- RbCuCl3 in I4/mmm, No. 139, point defect Cl_Cu× (4-fold site), 30-atom supercell: LDA theoretical largest eigenvalue gap in the neighborhood of the Fermi level 1.435 eV, theoretical energy of the lowest unoccupied state relative to the highest occupied state 0.000 eV
- Y2Pd3AlSi4 in P-4m2, No. 115: r2SCAN electronic density of states at the Fermi level N(EF) 0.26 per eV per atom
- La8SbAs3Te4 in R-3m, No. 166: r²SCAN+rVV10 shear elastic modulus 34.9 GPa, Young's modulus (Y) 88.6 GPa, Poisson's ratio 0.27, density ρ 6.34 g/cm^3, bulk modulus (K) 63.5 GPa, elastic anisotropy (universal index) 1.9
- NaCa4(BO3)3 in Ama2, holes: HSE06+SOC (remark: The holes are so heavy that they may hop rather than move in bands, which the calculation assumes) largest ratio of power factor to scattering time at 300 K 6.5 ×10¹⁰ W/(m K² s), largest ratio of power factor to scattering time at 600 K 5.1 ×10¹⁰ W/(m K² s), largest ratio of power factor to scattering time at 900 K 4.1 ×10¹⁰ W/(m K² s)
- Sr2HoPaBi4 in P2/m, No. 10: r²SCAN+rVV10 (remark: 4f levels left out) theoretical min. direct gap 0.45 eV
- BiFe(BO3)2 in R-3, No. 148, temp. 600 K: r²SCAN+U median free path ℓ of the phonons that carry heat 9.5 nm, median group velocity of heat-carrying phonons 2.8 km s⁻¹, thermal-conductivity-weighted median phonon lifetime 3.3 ps
- YPdAu2 in Fmmm: r2SCAN shortest Au–Au distance 2.83 angstrom, Y–Pd nearest-neighbor distance 2.83 angstrom
- AgNi2F6 in P4_2/mnm, No. 136: HSE06 theoretical VBM–CBM gap 2.0 eV
- C26H39Cl2N2O4Sc in C2, No. 5: r²SCAN+rVV10 shifted to the HSE06 gap refractive index at 589 nm for light polarized at 31° to a 1.64, index of refraction at 589 nm for light polarized 27° from the c-axis 1.75, n (E ∥ b, λ = 589 nm) 1.79
- IrSbAs in P21/c: r²SCAN+rVV10 cell volume per atom 20 Å³/atom
- TaCuAu2 in P4mm: r2SCAN theoretical VBM–CBM gap 0.0 eV
- NaCl-type ScAs, holes in the valence band: r²SCAN+SOC (remark: The undoped crystal's own electrons and holes change the coefficient by 10 μV/K or more up to 10²¹ per cm³ at 300 K, up to 10²¹ at 600 K and up to 10²¹ at 900 K, and the second set's often at heavier doping and lower temperature too. Those values, of which some even have their sign reversed, hang on the overlap, and on giving electrons and holes the same relaxation time. r2SCAN can close a real gap. HSE06 gives these bands no gap) largest ratio of power factor to scattering time at 600 K 0.0021 ×10¹⁰ W/(m K² s), largest ratio of power factor to scattering time at 900 K 0.050 ×10¹⁰ W/(m K² s)
- Y2Se3 in Fddd, No. 70: HSE06+SOC ratio of a-axis electrical conductivity to relaxation time at 900 K without doping 5e-05 ×10¹⁸ per Ω m s, intrinsic σ/τ along b at 900 K 5.4e-05 ×10¹⁸ per Ω m s, undoped electrical conductivity over relaxation time along the c axis at 900 K 4.6e-05 ×10¹⁸ per Ω m s
- CsKCa6Si2As2 in R3m, No. 160: r2SCAN cell volume per atom 34 Å³/atom
- CeSn in I4_1/amd, No. 141: HSE06 (remark: doubtful: the run may have ended in a false, metastable or unconverged electronic or spin state) net magnetic moment μ 0.6 μ_B/atom
- Sr2Ru2Ge2C in C2/m: r2SCAN color coordinate L* 71, CIELAB a* (+ red, − green) 1, CIELAB b* -1, metric chroma C*ab 1
- LaAuS2 in Pnnm, No. 58: r²SCAN+SOC r2SCAN+SOC band gap 1.59 eV
- Pd2Pt3Ni2 in I4mm, No. 107: EAM (force field) G_VRH 58.61 GPa, VRH-averaged elastic modulus E 161.2 GPa, elastic constant C11 312.8 GPa, elastic constant C12 163.7 GPa, elastic constant C13 192.2 GPa, elastic constant C33 229.6 GPa
- La10Ga3Sb3 in P-62m: r2SCAN La 5d PDOS at EF (states/eV/La atom) 0.96, La 4f PDOS at EF (states/eV/La atom) 0.087, Ga 4s PDOS at EF (states/eV/Ga atom) 0.014, Ga 4p PDOS at EF (states/eV/Ga atom) 0.66, Sb 5s PDOS at EF (states/eV/Sb atom) 0.014, Sb 5p PDOS at EF (states/eV/Sb atom) 0.10
- Sm2CoScO6 in P2_1/c, No. 14, point defect V_O, crystallographic site 4e at (0.33, 0.03, 0.24), synthesis conditions most favoring the defect: r²SCAN with HSE06 band edges (remark: further charges may be stable) defect formation energy ΔHD,q (q = +1, EF = EV) 0.34 eV, defect formation energy ΔHD,q (q = 0, EF = EV) 3.16 eV
- Fm-3m SrS(100) grown on I-42d MgSiAs2(101): r²SCAN+rVV10 interface separation energy 0.727 J m⁻², shortest interfacial contact distance 2.39 angstrom, interfacial dipole shift -1.48 eV
- a-Si21.7La10.7B3.2O64.3: r²SCAN+rVV10 (remark: a learned potential made the glass) clamped-ion relative permittivity 2.85, static dielectric constant 9.66
- B2S3 in Cc: r²SCAN shifted to the HSE06 gap E_onset (direct absorption, α = 1/μm) 3.33 eV, theoretical excess of the optical onset over the energy gap 0.31 eV, E_onset (direct absorption, α = 10/μm) 4.06 eV, direct optical absorption coefficient α at λ = 589 nm 0.00 per μm, maximum theoretical PV efficiency for a 0.5-micrometer-thick absorber (direct absorption only) 1.8 %
- K3Na2In4I9 in Immm, No. 71, point defect H_i: the study of a defect (r²SCAN+rVV10, against HSE06's band edges, with one trapped carrier's self-interaction removed) defect formation energy E_f (EF at midgap, most favorable chemical potentials) 1.77 eV